When cubic Ag4SnBi in No. 216 is calculated with r2SCAN meta-GGA, the E_hull is 108 meV per atom, the cohesive energy of the solid is 2.73 eV/atom, the electronic density of states at the Fermi level N(E_F) is 0.32 per eV per atom, the unrenormalized Sommerfeld coefficient γ_0 is 4.56 mJ/(mol K²), the mass density is 9.95 g cm⁻³ and the ΔH_f (incl. SOC) is 0.123 eV/atom.

When La8MgNi2Al in Imm2 is calculated with r2SCAN meta-GGA, the E_hull is 16 meV per atom, the cohesive energy of the solid is 4.05 eV/atom, the electronic density of states at the Fermi level N(E_F) is 1.11 per eV per atom, the unrenormalized Sommerfeld coefficient γ_0 is 31.4 mJ/(mol K²) and the mass density is 6.01 g cm⁻³.

We ran PBEsol+DMFT at 600 K with a fixed double counting on rhombohedral Zr2Ti6CrMn6Fe9 in No. 166 (double counting: fixed, bands: pbesol, kelvin: 600) and found that its percentage of magnetic-ion-derived states at the poorer edge of the DMFT gap E_g, reported as 0 if E_g is zero or set by a wide band is 0.00 % and its electronic heat capacity coefficient by DMFT is 211 mJ/(mol K²).

When tetragonal RhPtNi2(100) surface in No. 119 (film thickness 7.3 Å) is calculated with PBEsol+DMFT, the coefficient of the T-linear term in the electronic heat capacity is 36.664 mJ/(mol K²).

We ran r2SCAN meta-GGA on tetragonal Mg3AgIn2 in No. 123 and found that its E_hull is 18 meV per atom, its cohesive energy of the solid is 2.28 eV/atom, its electronic density of states at the Fermi level N(E_F) is 0.36 per eV per atom, its unrenormalized Sommerfeld coefficient γ_0 is 5.10 mJ/(mol K²) and its mass density is 5.37 g cm⁻³.

When tetragonal Sr5In3 in No. 140 is calculated with r2SCAN meta-GGA, the E_hull is 9 meV per atom, the cohesive energy of the solid is 2.48 eV/atom, the electronic density of states at the Fermi level N(E_F) is 0.72 per eV per atom, the unrenormalized Sommerfeld coefficient γ_0 is 13.60 mJ/(mol K²) and the mass density is 4.09 g cm⁻³.

We ran r2SCAN meta-GGA on tetragonal Ti6FeNi in No. 139 and found that its E_hull is 53 meV per atom, its cohesive energy of the solid is 4.79 eV/atom, its electronic density of states at the Fermi level N(E_F) is 0.94 per eV per atom, its unrenormalized Sommerfeld coefficient γ_0 is 17.76 mJ/(mol K²) and its mass density is 5.51 g cm⁻³.

We ran r2SCAN, harmonic, at constant volume on cubic Ca3SbCl3 in No. 221 and found that its harmonic phonon specific heat C_ph at 298 K using the r2SCAN functional is 168.0 J/(mol K).

We ran r2SCAN meta-GGA on tetragonal TaZnGaAl in No. 119 and found that its E_hull is 109 meV per atom, its cohesive energy of the solid is 4.13 eV/atom, its electronic density of states at the Fermi level N(E_F) is 0.30 per eV per atom, its unrenormalized Sommerfeld coefficient γ_0 is 2.80 mJ/(mol K²), its mass density is 9.26 g cm⁻³ and its ΔH_f (incl. SOC) is -0.169 eV/atom.

We ran r2SCAN meta-GGA on orthorhombic Ni5Pt6Zn in No. 65 and found that its E_hull is 7 meV per atom, its cohesive energy of the solid is 5.11 eV/atom, its electronic density of states at the Fermi level N(E_F) is 0.81 per eV per atom, its unrenormalized Sommerfeld coefficient γ_0 is 23.0 mJ/(mol K²), its mass density is 15.91 g cm⁻³ and its ΔH_f (incl. SOC) is -0.196 eV/atom.

We ran r2SCAN+rVV10 on amorphous Si62H24N7O7 at 2.115 g/cm³ (remark: a learned potential made the glass; the alloy has partly unmixed) and found that its vibrational entropy at 300 K is 1.88 k_B per atom and its ZPE is 107 meV per atom.

We ran r2SCAN meta-GGA on tetragonal TiRh2Zn in No. 123 and found that its E_hull is 41 meV per atom, its cohesive energy of the solid is 5.07 eV/atom, its electronic density of states at the Fermi level N(E_F) is 0.25 per eV per atom, its unrenormalized Sommerfeld coefficient γ_0 is 2.36 mJ/(mol K²) and its mass density is 9.50 g cm⁻³.

We ran r2SCAN+rVV10 on hexagonal ordered BaAuAs0.5P0.5 in No. 187 and found that its E_hull is 6 meV per atom, its cohesive energy of the solid is 4.17 eV/atom, its electronic density of states at the Fermi level N(E_F) is 0.06 per eV per atom, its unrenormalized Sommerfeld coefficient γ_0 is 0.42 mJ/(mol K²), its mass density is 8.17 g cm⁻³ and its ΔH_f (incl. SOC) is -1.057 eV/atom.

When monoclinic La3CoBi in No. 6 is calculated with r2SCAN+rVV10, the E_hull is 50 meV per atom, the cohesive energy of the solid is 4.58 eV/atom, the electronic density of states at the Fermi level N(E_F) is 0.60 per eV per atom, the unrenormalized Sommerfeld coefficient γ_0 is 7.10 mJ/(mol K²), the mass density is 7.67 g cm⁻³ and the ΔH_f (incl. SOC) is -0.526 eV/atom.

When tetragonal LaCuAuGe2 in No. 119 is calculated with r2SCAN meta-GGA, the E_hull is 3 meV per atom, the cohesive energy of the solid is 4.42 eV/atom, the electronic density of states at the Fermi level N(E_F) is 0.26 per eV per atom, the unrenormalized Sommerfeld coefficient γ_0 is 3.05 mJ/(mol K²), the mass density is 9.26 g cm⁻³ and the ΔH_f (incl. SOC) is -0.630 eV/atom.

When AuSn with Pt substituted for 1 of the 10 Au atoms is calculated with r2SCAN meta-GGA, the relative formation volume ΔV_f/V_elements is 1.10 %, the formation energy relative to the pure elements is -0.2367 eV/atom and the E_hull (compound itself excluded from the hull) is 0.0037 eV/atom.

We ran r2SCAN meta-GGA on monoclinic Mg2ZnS3 in No. 9 and found that its molar heat capacity at constant volume at 50 K is 28.2 J/(mol K), its molar heat capacity at constant volume at 100 K is 67.8 J/(mol K), its molar heat capacity at constant volume at 200 K is 115.2 J/(mol K), its molar heat capacity at constant volume at 298 K is 132.0 J/(mol K), its molar heat capacity at constant volume at 600 K is 145.2 J/(mol K) and its molar heat capacity at constant volume at 1000 K is 148.2 J/(mol K).

We ran r2SCAN meta-GGA on monoclinic Hf4V2Ga3C3 in No. 15 and found that its E_hull is 31 meV per atom, its cohesive energy of the solid is 6.26 eV/atom, its electronic density of states at the Fermi level N(E_F) is 0.37 per eV per atom, its unrenormalized Sommerfeld coefficient γ_0 is 10.6 mJ/(mol K²), its mass density is 10.12 g cm⁻³ and its ΔH_f (incl. SOC) is -0.744 eV/atom.

We ran PET-MAD, harmonic, at constant volume, on a structure that the potential relaxed and DFT didn't on monoclinic LaYSiS5 in No. 14 and found that its harmonic phonon heat capacity at 298 K calculated with a machine-learned potential is 176.8 J/(mol K).

We ran r2SCAN+rVV10 on orthorhombic In3Te in No. 74 and found that its E_hull is 54 meV per atom, its cohesive energy of the solid is 2.78 eV/atom, its electronic density of states at the Fermi level N(E_F) is 0.36 per eV per atom, its unrenormalized Sommerfeld coefficient γ_0 is 3.40 mJ/(mol K²), its mass density is 6.90 g cm⁻³ and its ΔH_f (incl. SOC) is -0.163 eV/atom.

When monoclinic Ti2Te in No. 12 is calculated with r2SCAN meta-GGA, the E_hull is 33 meV per atom, the cohesive energy of the solid is 4.44 eV/atom, the electronic density of states at the Fermi level N(E_F) is 0.62 per eV per atom, the unrenormalized Sommerfeld coefficient γ_0 is 4.38 mJ/(mol K²), the mass density is 5.97 g cm⁻³ and the ΔH_f (incl. SOC) is -0.551 eV/atom.

When YAg4Al8 in I4/mmm is calculated with r2SCAN meta-GGA, the E_hull is 25 meV per atom, the cohesive energy of the solid is 3.57 eV/atom, the electronic density of states at the Fermi level N(E_F) is 0.26 per eV per atom, the unrenormalized Sommerfeld coefficient γ_0 is 8.1 mJ/(mol K²) and the mass density is 5.42 g cm⁻³.

We ran r2SCAN meta-GGA on La2RhCu in Amm2 and found that its E_hull is 33 meV per atom, its cohesive energy of the solid is 4.78 eV/atom, its electronic density of states at the Fermi level N(E_F) is 0.69 per eV per atom, its unrenormalized Sommerfeld coefficient γ_0 is 6.52 mJ/(mol K²) and its mass density is 7.62 g cm⁻³.

When MoO3-II in P21/m is calculated with r2SCAN+rVV10, the bulk modulus K_0 in the static approximation is 41 GPa, the isobaric heat capacity at 300 K is 72.8 J/(mol K) and the gravimetric heat capacity (T = 300 K) is 0.506 J/(g K). Measurements on MoO3 (rhombic, Pnma) find a heat capacity of 73.64 J/(mol K) (single crystal, 298.73 K).